Computed values

Na3Te2I (P63/mmc)
functional: r2SCAN+rVV10
calculated density: 3.86 g/cc
signed distance to the hull of all other phases (positive above): 41 meV/atom
atomization energy per atom: 2.66 eV per atom

Ga₃Al₂P₃S₃ (Pmm2), P on the S site, Wyck. 2h, x/a = 0.5, y/b = 0.34, z/c = 0.73, allowed chemical potentials that minimize the defect's E_f
functional: r2SCAN with HSE06 band edges
remark: further charges may be stable
E_form at the VBM (q = +1): 1.43 eV
E_form at the VBM (q = 0): 1.08 eV
E_form at the VBM (q = -1): 2.04 eV

cubic LaMg₂(100) deposited on hexagonal WC(101̄0)
functional: r2SCAN+rVV10
work of separation W_sep: 3.26 J m-2
shortest interatomic distance across the interface: 2.26 angstrom
CPD: -2.62 eV

CuY₂PSe₂ (I4̄m2)
functional: DFT (PBEsol)
remark: doubtful: the cell is unstable against strain in DFT
C11: 80.55 GPa
C12: 44.16 GPa
C13: 53.81 GPa
C33: 65.62 GPa
C44: -18.97 GPa

InSn2Br5 (I4/mcm)
functional: r2SCAN+rVV10 and r2SCAN
total infrared intensity: 1598 km/mol
max. polar LO freq.: 183 cm⁻¹

BaMg₁₃ (Fm3̄c)
functional: r2SCAN meta-GGA
electric field gradient V_zz at Ba: 0.00 ×10²¹ V/m²

cubic CsPbBr₃ (Pm3̄m)
functional: PBEsol+D3
calculated smallest valence-to-conduction band gap at the same k-point: 1.256 eV

MnCoB₃ (Cmcm)
functional: r2SCAN meta-GGA
modulus of rigidity (G): 164 GPa
tensile modulus: 402 GPa
transverse contraction ratio: 0.23
calculated density: 6.31 g/cc
incompressibility K: 242 GPa
Ranganathan–Ostoja-Starzewski anisotropy index: 0.24

NbRhPt₃ (Cmcm)
functional: r2SCAN meta-GGA
density of states at the Fermi level: 0.82 per eV per atom

(C₁₂H₁₀O₄N₂)Cl₂ (C2)
functional: r2SCAN+rVV10
elastic constant C46: 0.9 GPa

RaAgSCl (P4/nmm)
functional: HSE06 hybrid DFT
calculated smallest valence-to-conduction band gap at the same k-point: 2.326 eV
hole effective mass (harmonic mean over directions): 1.445 m0

ordered ZnSe₀.₂S₀.₈ (I4̄m2)
functional: r2SCAN meta-GGA
modulus of rigidity (G): 34.5 GPa
tensile modulus: 89.8 GPa
transverse contraction ratio: 0.30
calculated density: 4.40 g/cc
incompressibility K: 75.7 GPa
Ranganathan–Ostoja-Starzewski anisotropy index: 0.87

Y₆Cu₂Zn (Immm)
functional: r2SCAN meta-GGA
total magnetic moment per atom: 0.03 μB per atom

GaBr₂ (C2/m), at 6 GPa
functional: LDA (VWN)
effective mass of electrons: 0.28 m0

FrCoO₂ (Cmcm)
functional: r2SCAN+U
calculated bandgap energy: 2.27 eV

BiPtSe (P2₁3), neutral vacancy on the Se sublattice, μ_Se at the Se-rich limit
functional: r2SCAN meta-GGA
E_form: 1.53 eV

TaV₂C (Cmcm)
functional: DFT (PBEsol)
formation energy: -0.43 eV per atom

Na₄PtIn₃O₈ (C2/m)
functional: HSE06 hybrid DFT
maximum absolute site-projected moment within Pt spheres: 0.50 Bohr magnetons
maximum absolute site-projected moment within O spheres: 0.17 Bohr magnetons

bixbyite Sc₂O₃, F substitutional on O
functional: DD-RSH-CAM
ZPL for capture of a valence-band hole (initial charge state 0): 6.39 eV
Franck-Condon shift d_FC for capture of a hole by a center of charge 0: 1.31 eV
average vibrational quantum for hole capture by a center of charge 0: 63 meV
lower limit of the Huang-Rhys parameter for hole capture at q = 0: 20.8
classical energy barrier for hole capture by multiphonon emission at charge 0: 4.94 eV
E_em (radiative h⁺ capture, initial charge 0): 5.08 eV

USn₄Se₇ (Cm)
functional: r2SCAN+rVV10
maximum ρλ over the transport axes: 654 ×10⁻¹⁶ Ω m²
current spin polarization: 87 %

FeCo₂Pt (I4̄m2)
functional: r2SCAN meta-GGA
magnitude of the spin contribution to the iron magnetic moment in the presence of SOC: 3.12 Bohr magnetons
magnitude of the spin contribution to the cobalt magnetic moment in the presence of SOC: 1.99 Bohr magnetons
magnitude of the spin contribution to the platinum magnetic moment in the presence of SOC: 0.36 Bohr magnetons
total spin magnetic moment with spin-orbit coupling: 7.07 μB per formula unit

Ba₂Zn₃As₂O₂ (I4/mmm)
functional: r2SCAN meta-GGA
incompressibility K: 66.6 GPa

Tb₃Ir₂Ge₃ (Cmcm)
functional: r2SCAN meta-GGA
calculated density: 11.09 g/cc
signed distance to the hull of all other phases (positive above): 3 meV/atom
total density of states (TDOS) at E_F: 0.39 per eV per atom

HoAuPb (F4̄3m)
functional: r2SCAN meta-GGA
shortest Au–Pb bond length: 2.93 angstrom
shortest Ho–Au bond length: 2.93 angstrom

P2/c YTaO4(001) on Pnma NaMgF3(001), fit 3
functional: r2SCAN+rVV10
work of separation W_sep: 1.37 J m-2
shortest interatomic distance across the interface: 1.99 angstrom
interface dipole barrier: 0.709 eV

amorphous Al2SiO5, H on O's site, mean over sites
functional: HSE06 hybrid DFT
remark: this method failed its lab check; a learned potential made the glass; HSE06 spreads holes too much in silica
charge-state transition level (0/1+) referenced to the VBM: 5.01 eV
charge-state transition level (0/1+) under the CBM: 0.73 eV
charge-state transition level (1−/0) referenced to the VBM: 4.14 eV
charge-state transition level (1−/0) under the CBM: 1.60 eV

monoclinic SrNb₂O₆(010) deposited on cubic ZnS(110)
functional: r2SCAN+rVV10
work of separation W_sep: 0.55 J m-2
shortest interatomic distance across the interface: 2.02 angstrom
interface dipole barrier: -0.86 eV

Cr₃PdB₃ (Cmcm)
functional: r2SCAN meta-GGA
elastic constant C44: 149 GPa
elastic constant C55: 188 GPa
elastic constant C66: 168 GPa

(ZrO₂)₀.₉₁₃(La₂O₃)₀.₀₈₇ glass
functional: r2SCAN meta-GGA
remark: a learned potential made the glass
static dielectric constant ε_0: 22.890

V2Pd9Cu (P4/mmm)
functional: r2SCAN meta-GGA
electric field gradient V_zz at V: -0.82 ×10²¹ V/m²
asymmetry parameter of the electric field gradient at V: 0.00
magnitude of the V quadrupole coupling constant: 1.03 MHz
V NQR frequency ν_NQR (highest line): 0.220 MHz
electric field gradient V_zz at Cu: 0.78 ×10²¹ V/m²
asymmetry parameter of the electric field gradient at Cu: 0.00

Y₂RuPt (P4/mmm), Mössbauer hyperfine parameters of 99Ru
functional: r2SCAN meta-GGA
Ru IS vs. Ru metal: -0.19 mm/s
quadrupole coupling eQV_zz at the Ru site: 0.19 mm/s
electric field gradient V_zz at Ru: 2.45 ×10²¹ V/m²
asymmetry parameter of the electric field gradient at Ru: 0.00

Ge3Te4 (R-3m), (01-15) surface
functional: r2SCAN meta-GGA
E_vac − E_F: 4.57 eV